Q: What does DFT-PBEsol give for HfTaNbC3 (space group P3m1) (+2.4% biaxial strain in the (11-20) plane, other dimensions held) (remark: doubtful: two programs disagree under PBEsol)?
A: The strain-induced change in total energy is 28.36 meV atom⁻¹.

Task: estimate the Stillinger-Weber (force field) result for 2H-ZnS (under +2.25% shear between [0001] and [11-20]).
Answer: strain-induced change in total energy 0.646 meV atom⁻¹ and shear stress σ_s 0.469 GPa

Q: What does MEAM (force field) give for Cu (space group Fm-3m) (+2% uniaxial strain along [001], other dimensions held)?
A: The strain-induced change in total energy is 2.492 meV atom⁻¹ and the σ_uniaxial (tensile > 0) is 3.337 GPa.

Q: What does PET-OMAD-S (machine-learned potential) give for Nb3MoRu2 (space group P4/mmm) (-0.75% uniaxial strain along [001])?
A: The strain-induced change in total energy is 0.750 meV atom⁻¹ and the σ_uniaxial (tensile > 0) is -2.021 GPa.

Q: What does PET-MAD-S 1.6 (machine-learned potential) give for Ba2CdSe2F2 (space group P-4m2) (under +3.6% shear between [100] and [001])?
A: The strain-induced change in total energy is 3.208 meV atom⁻¹ and the shear stress σ_s is 1.128 GPa.

Task: estimate the rev-vdW-DF2 result for InGaSSe (space group R3m) (-3% (0001) biaxial strain).
Answer: strain-induced change in total energy 15.06 meV atom⁻¹ and ⟨σ_∥⟩ (tension positive) -3.178 GPa

Task: estimate the r²SCAN+D3(BJ)-ATM result for Ta2O5 (space group Cmmm) (+2.4% biaxial strain in the (010) plane).
Answer: strain-induced change in total energy 25.47 meV atom⁻¹ and ⟨σ_∥⟩ (tension positive) 11.89 GPa

Task: estimate the vdW-DF-cx result for In5PAs4 (space group Imm2) (+2.25% (100) biaxial strain).
Answer: strain-induced change in total energy 9.308 meV atom⁻¹ and ⟨σ_∥⟩ (tension positive) 2.281 GPa

Task: estimate the PET-OMAD-S (machine-learned potential) result for LaSn2BiO6 (space group R-3) (uniaxial [11-20] strain of +1.5%, laterally clamped).
Answer: strain-induced change in total energy 0.934 meV atom⁻¹ and σ_uniaxial (tensile > 0) 1.312 GPa

Task: estimate the MEAM (force field) result for VPd2 (space group Immm) (uniaxial strain ε = -0.8% along [001]).
Answer: strain-induced change in total energy 0.574 meV atom⁻¹ and σ_uniaxial (tensile > 0) -1.629 GPa

Task: estimate the DFT-PBEsol result for CuCNS (space group P63mc) (under +5.4% shear between [0001] and [1-100]).
Answer: strain-induced change in total energy 1.421 meV atom⁻¹ and shear stress σ_s 0.513 GPa

Task: estimate the PET-OMAD-S (machine-learned potential) result for LuIrAl (space group P-62m) (-3.6% (0001) biaxial strain, out-of-plane dimension fixed).
Answer: strain-induced change in total energy 42.53 meV atom⁻¹ and ⟨σ_∥⟩ (tension positive) -11.54 GPa

Task: estimate the SCAN+rVV10 result for chalcopyrite CuInTe2 (uniaxial [100] strain of -3%, laterally clamped).
Answer: strain-induced change in total energy 7.343 meV atom⁻¹ and σ_uniaxial (tensile > 0) -2.156 GPa

Task: estimate the DFT-PBEsol result for SrAlInSnO6 (space group R3) (+1% (11-20) biaxial strain).
Answer: strain-induced change in total energy 1.769 meV atom⁻¹ and ⟨σ_∥⟩ (tension positive) 1.940 GPa

Task: estimate the PET-OMAD-S (machine-learned potential) result for ZrAl3-type Pd3In (space group I4/mmm) (-1.5% (110) biaxial strain, out-of-plane dimension fixed).
Answer: strain-induced change in total energy 8.227 meV atom⁻¹ and ⟨σ_∥⟩ (tension positive) -5.842 GPa

Q: What does PET-OMat-S (machine-learned potential) give for wurtzite CdTe (space group P63mc) (+1.5% (11-20) biaxial strain, out-of-plane dimension fixed)?
A: The strain-induced change in total energy is 3.734 meV atom⁻¹ and the ⟨σ_∥⟩ (tension positive) is 1.085 GPa.

Q: What does r²SCAN+D3(BJ)-ATM give for Sn2OFBr (space group Cmme) (under +1.8% shear between [010] and [001])?
A: The strain-induced change in total energy is -0.727 meV atom⁻¹ and the shear stress σ_s is -0.082 GPa.

Q: What does SCAN+rVV10 give for pyrite-type SiN2 (+2.4% (001) biaxial strain, out-of-plane dimension fixed)?
A: The strain-induced change in total energy is 21.43 meV atom⁻¹ and the ⟨σ_∥⟩ (tension positive) is 19.23 GPa.

Q: What does optB88-vdW give for In2ZrF6 (space group P-3m1) (-3.6% (0001) biaxial strain, out-of-plane dimension fixed)?
A: The strain-induced change in total energy is 11.83 meV atom⁻¹ and the ⟨σ_∥⟩ (tension positive) is -3.350 GPa.

Task: estimate the DFT-PBEsol result for NaMg2AlS4 (space group I-42m) (-1.2% (100) biaxial strain).
Answer: strain-induced change in total energy 1.260 meV atom⁻¹ and ⟨σ_∥⟩ (tension positive) -0.759 GPa

Q: What does MACE-MPA-0 (machine-learned potential) give for CrRhPtPd (space group P4mm) (+3% (100) biaxial strain, out-of-plane dimension fixed)?
A: The strain-induced change in total energy is 36.86 meV atom⁻¹ and the ⟨σ_∥⟩ (tension positive) is 12.47 GPa.

Task: estimate the DFT-PBEsol result for V2CoIrSi2 (space group P-4m2) (uniaxial strain ε = -1% along [110]).
Answer: strain-induced change in total energy 0.940 meV atom⁻¹ and σ_uniaxial (tensile > 0) -2.080 GPa

Q: What does DFT (r2SCAN) give for ZnCN2 (space group R-3m) (-1.6% (11-20) biaxial strain)?
A: The strain-induced change in total energy is 5.144 meV atom⁻¹ and the ⟨σ_∥⟩ (tension positive) is -4.888 GPa.

Q: What does CHGNet 0.3.0 (machine-learned potential) give for Hg2STe (space group P-4m2) (+1% (001) biaxial strain)?
A: The strain-induced change in total energy is 0.251 meV atom⁻¹ and the ⟨σ_∥⟩ (tension positive) is 0.154 GPa.

Q: What does PET-OMat-S (machine-learned potential) give for Ba2CrNbO6 (space group Fm-3m) (uniaxial strain ε = -0.8% along [111]) (remark: not the ground state)?
A: The strain-induced change in total energy is 0.663 meV atom⁻¹ and the σ_uniaxial (tensile > 0) is -1.952 GPa.

Task: estimate the PBEsol+D3 result for Mg2Cd3Se5 (space group I-4m2) (+1% (001) biaxial strain).
Answer: strain-induced change in total energy 0.599 meV atom⁻¹ and ⟨σ_∥⟩ (tension positive) 0.350 GPa

Task: estimate the DFT (r2SCAN) result for Si5Ge3Sn2 (space group Cm) (uniaxial strain ε = -0.75% along [001]).
Answer: strain-induced change in total energy 0.687 meV atom⁻¹ and σ_uniaxial (tensile > 0) -1.163 GPa

Q: What does DFT (r2SCAN) give for GaAlN2 (space group R3m) (+1.2% (0001) biaxial strain)?
A: The strain-induced change in total energy is 4.619 meV atom⁻¹ and the ⟨σ_∥⟩ (tension positive) is 5.665 GPa.

Q: What does HISS give for LaY2O4 (space group Cmcm) (+0.75% biaxial strain in the (001) plane)?
A: The strain-induced change in total energy is 1.430 meV atom⁻¹ and the ⟨σ_∥⟩ (tension positive) is 2.160 GPa.

Q: What does PET-OMat-S (machine-learned potential) give for ZrV2C (space group Cmcm) (-1.2% (010) biaxial strain)?
A: The strain-induced change in total energy is 4.266 meV atom⁻¹ and the ⟨σ_∥⟩ (tension positive) is -4.414 GPa.

Task: estimate the DFT (r2SCAN) result for RbLiSnCl6 (space group P312) (-1.6% (0001) biaxial strain).
Answer: strain-induced change in total energy 1.410 meV atom⁻¹ and ⟨σ_∥⟩ (tension positive) -0.483 GPa

Q: What does PBEsol+D3(BJ) give for Mg2CdZn2Se5 (space group R3m) (+1% (0001) biaxial strain)?
A: The strain-induced change in total energy is 1.404 meV atom⁻¹ and the ⟨σ_∥⟩ (tension positive) is 0.904 GPa.